Simulation summary

ordered Cd₀.₂₅Zn₀.₇₅S(110) surface (P4̄3m, no. 215) by band alignment in G0W0 (on r²SCAN's bands) → surface ionisation energy by G0W0 7.26 eV, surface electron affinity by G0W0 4.00 eV, margin for making hydrogen at pH 7 by G0W0 0.02 eV, margin for making oxygen at pH 7 by G0W0 2.01 eV, limiting margin for splitting neutral water by G0W0 at the most stable face 0.02 eV
La₆As₂SbBi₃ (C2/m, no. 12), biaxially strained by -1% in the (010) plane by DFT-PBEsol → volume 32 Å³/atom
HgGa2SiP4 (I-4), (100) surface by DFT-r2SCAN → surface ionization energy 5.6 eV
MgIr₃Al₂ (Cmmm, no. 65) by DFT-r2SCAN → quadrupole coupling size (Al) 1.63 MHz, highest NQR line (Al) 0.480 MHz
Zn₄P₆N₁₂S (I4̄3m, no. 217), F on the S site, μi fixed by the host's decomposition phases by r²SCAN with HSE06 band edges (remark: further charges may be stable) → formation energy with Fermi level at valence band top (charge +1) -0.92 eV, formation energy with Fermi level at valence band top (charge 0) 2.73 eV, formation energy with Fermi level at valence band top (charge -1) 6.10 eV, formation energy with Fermi level at valence band top (charge -2) 11.28 eV, formation energy with Fermi level at valence band top (charge -3) 16.34 eV
foordite tin niobate, Sn-on-Nb antisite defect by DFT-HSE06 (remark: further charges may be stable) → transition level above valence band (0/-1) 0.34 eV, transition level below conduction band (0/-1) 2.16 eV
Zr₃Co/a-Al₂O₃ by DFT-r2SCAN (remark: a learned potential made the glass; this method failed a lab check: effective work function on HfO₂) → effective work function 3.654 eV
Ba₂AmOsO₆ (Fm3̄m, no. 225) by DFT-r2SCAN → mean Bader basin volume (Ba) 23.1 Å³, mean Bader basin volume (Am) 15.9 Å³, mean Bader basin volume (Os) 10.8 Å³, mean Bader basin volume (O) 13.1 Å³
CsI (caesium iodide) (Fm3̄m, no. 225), p-type carriers by r²SCAN with spin–orbit coupling → highest power factor over relaxation time (300 K) 22 ×10¹⁰ W/(m K² s), highest power factor over relaxation time (600 K) 37 ×10¹⁰ W/(m K² s), highest power factor over relaxation time (900 K) 39 ×10¹⁰ W/(m K² s)
AgAuF7 (Pnma) by r²SCAN and HSE06 (remark: has imaginary modes) → electronic permittivity 3.11, ionic permittivity 1.50, refractive index 1.76, birefringence 0.298, reflectance below the gap 0.076, electronic polarisability 13.7 Å³ per formula unit
RhAsSe (P2₁3, no. 198) by DFT-r2SCAN → field gradient Vzz (Rh) -4.50 ×10²¹ V/m², field gradient's asymmetry (Rh) 0.00, field gradient Vzz (As) 23.7 ×10²¹ V/m², field gradient's asymmetry (As) 0.00, quadrupole coupling size (As) 178 MHz, highest NQR line (As) 89.2 MHz
Na₂Sb(SO₄)F₃ (Cmce, no. 64) by DFT-HSE06 → calculated least direct gap 6.09 eV, calculated band gap with spin-orbit coupling 5.94 eV, calculated least direct gap with spin-orbit coupling 6.03 eV
Sr5As2P6 (C2/m), at 300 K by r²SCAN+rVV10 → frequency below which heat is carried in 100 nm grains (50%) 57 cm-1, frequency below which heat is carried in 100 nm grains (90%) 126 cm-1
Rb₂AsH (Cmcm, no. 63) by r²SCAN+rVV10 → energy above hull 0.0 meV/atom, cohesive energy 2.23 eV/atom, density 2.92 g/cm³
BaCu2GeS4 (P3121), S vacancy, site 6c at 0.05 0.53 0.05, in the growth that favours it most by r²SCAN with HSE06 band edges → formation energy with Fermi level at valence band top (charge 0) 1.23 eV
amorphous Fe₅₆B₂₆Cr₁₈ by DFT-r2SCAN (remark: a learned potential made the glass; this method failed its lab check) → vibrational thermal conductivity at 300 K 0.86 W/(m K)